Simulation summary

Task: estimate the r²SCAN result for a Mg_i center in Ca2 O4 Sn1 [Pbam] (remark: with the framework broken).
Answer: interstitial magnesium binding energy -0.98 eV